First-principles data

DFT-r2SCAN predicts that Na₂SiTeO₆ (R3) has an energy of formation of -1.97 eV per atom.

DFT-r2SCAN gives GaAlSb2 (R3m) a band edge's slope at 300 K (conduction edge at a fixed lattice) of -0.11 meV/K, a band edge's zero point shift (conduction edge at a fixed lattice) of -10 meV and a band edge's shift at 300 K (conduction edge at a fixed lattice) of -37 meV.

r2SCAN with spin–orbit coupling predicts that Co₂Pd (I4/mmm) has a spin magnetisation of 1.30 T.

r2SCAN+rVV10 predicts that the (100) face of PaOI₃ (C2/m) has a surface energy of 0.12 J/m².

r2SCAN+SOC gives V₃Ru (Immm) a calculated band gap of 0.00 eV.

r2SCAN+rVV10 gives Hg₂ZnS₃ (Cmc2₁) a mass that the first step gives off as S of 11.4 %.

DFT-HSE06 predicts that the (110) face of MgSc₂Pd₃ (P4/mmm) (thickness t = 9.3 Å) has a work function of 3.76 eV.

r2SCAN+U+rVV10 predicts that KTl₃Mn₂Cl₉ (P-3m1) has a sizes of spin moments (with spin-orbit coupling, Mn) of 4.13 μB and a net spin moment (with spin-orbit coupling) of 9.00 μB per formula unit.

DFT-r2SCAN gives L-SbOF (Pnma) a shear modulus of 17 GPa and a Young's modulus of 42 GPa.

r2SCAN and HSE06 gives Mn(IO₃)₂ (P2₁) an elastic constant (C11) of 87.6 GPa, an elastic constant (C12) of 21.3 GPa, an elastic constant (C13) of 27.8 GPa, an elastic constant (C22) of 23.4 GPa, an elastic constant (C23) of 27.5 GPa and an elastic constant (C33) of 92.4 GPa.

r2SCAN+rVV10 with HSE06 band edges predicts that the antiperovskite K₃OI(110)/orthorhombic OsP₂(010) heterojunction has a valence offset (film less substrate) of 0.89 eV and a conduction offset (film less substrate) of 1.87 eV.

r2SCAN+rVV10 gives the C49 ZrSi₂(010)/tetragonal Ca₃BN₃(110) interface a shortest distance across of 2.11 Å.

DFT-HSE06 predicts that copper interstitial migration in bixbyite In₂O₃ (1+ charge state) has a migration barrier (in all three dimensions) of 0.30 eV.

DFT-r2SCAN predicts that Bi₂CuPtO₆ (P2₁/c) has a bulk over shear modulus of 2.13, a longitudinal sound speed of 3.62 km/s, a transverse sound speed of 1.94 km/s, a mean sound speed of 2.17 km/s, a Debye temperature of 274 K and a minimum lattice thermal conductivity of 0.75 W/(m K).

r2SCAN+rVV10 predicts that the rhombohedral PdCoO₂(0001)/scheelite CaWO₄(112) interface, coincidence cell 3 has a shortest distance across of 1.90 Å and an interface dipole of 0.433 eV.

rev-vdW-DF2 gives BaAg₂Ge₂ (I4/mmm) a density of states within about 0.2 eV of the Fermi level of 0.374 states/eV per atom.

DFT-HSE06 gives Zr₂PdAs₃ (P-4m2) a lowest optical phonon at the zone centre (negative if imaginary) of 62.88 cm⁻¹.

DFT-HSE06 gives LiFe₅O₈ (P4₃32) a calculated band gap of 3.07 eV. Experimentally, Li0.5Fe2.5O4 (alloy) has an optical gap of 2.4 eV (absorption edge, (111) epitaxial film on sapphire).

r2SCAN+rVV10 with HSE06 band edges gives a zirconium atom occupying a lanthanum lattice site (ZrLa) in BaLaAuTeSe₂ (Cmcm) (in the growth limit that most favours this defect) (remark: further charges may be stable) a formation energy with Fermi level in mid gap of 1.10 eV.

DFT-PBEsol gives CdHg5Te6 (P3m1) (-0.8% uniaxial strain along [0001]) an energy relative to the unstrained cell of 0.324 meV/atom and a uniaxial stress, positive in tension of -0.375 GPa.

r2SCAN with spin–orbit coupling gives holes in SrLa4ON4 (I4/m) (remark: The undoped crystal's own electrons and holes change the coefficient by 10 μV/K or more up to 10¹⁸ per cm³ at 600 K and up to 10¹⁹ at 900 K, and the second set's often at heavier doping and lower temperature too. Those values, of which some even have their sign reversed, hang on the gap, and on giving electrons and holes the same relaxation time. r2SCAN usually makes a gap too narrow. HSE06 gives these bands a gap of 1.31 eV) a highest power factor over relaxation time (300 K) of 22 ×10¹⁰ W/(m K² s), a highest power factor over relaxation time (600 K) of 44 ×10¹⁰ W/(m K² s) and a highest power factor over relaxation time (900 K) of 73 ×10¹⁰ W/(m K² s).

DFT-r2SCAN gives FeCo2Pt3 (Cm) a calculated band gap of 0.00 eV.

PBEsol+DMFT at 600 K gives La₅Mn₃N₈ (Pmmm) (double counting: following, kelvin: 600) a magnetic ions' share of the states at the poorer edge of the gap by DMFT, taken as 0 if there is no gap or a wide band sets it of 0.00 %.

DFT-r2SCAN gives CsCrO₃F (Cc) an electrons per atom (filled shells, Cs 5p) of 6.0, a band centre from the valence band top (filled shells, Cs 5p) of -5.36 eV, an electrons per atom (filled shells, Cr 3d) of 3.9, a band centre from the valence band top (filled shells, Cr 3d) of -3.47 eV, an electrons per atom (filled shells, O 2p) of 4.6 and a band centre from the valence band top (filled shells, O 2p) of -1.77 eV.